Simulation summary

[r2SCAN+rVV10] Tl2AgBS3 [R3]: mass per unit volume = 5.63 g/cc, energy relative to competing phases = 72 meV atom⁻¹, energy of cohesion = 3.71 eV/atom
[VASP (PBEsol with hybrid band edges)] CuBr, doped with 10^15 cm⁻³ Li, grown at 280 °C with anion share 1: log₁₀ of the hole density in cm⁻³ = 15.93, log₁₀ of the charge carried by compensating defects in e per cm³ = 19.74, μ − μ_sat = -0.772 eV
[DFT-PBE] hexagonal GaPdLu [P-62m, #189]: magnetic moment = 0.00 Bohr magnetons per atom
[r2SCAN+rVV10] trigonal Ag2TeBr6 [P-31m, #162]: largest principal effective mass of holes = 3.67 mₑ, vertical energy spacing from the valence band edge to the next band below = 0.11 eV, smallest vertical gap to the next band up among states near the conduction band edge = 0.03 eV, smallest separation ΔE_min to the next band for near-edge hole states = 0.00 eV, mean in-plane effective mass of holes m_h* = 3.67 mₑ